W$_{52}$B$_{40}$Hf$_{8}$ glass by DFT (r2SCAN) (remark: a learned potential made the glass; this method failed its lab check) -> overall thermal conductivity λ at 300 K 4.49 W/(m K), electronic thermal conductivity at 300 K 3.97 W/(m K), phonon thermal conductivity at 300 K 0.52 W/(m K)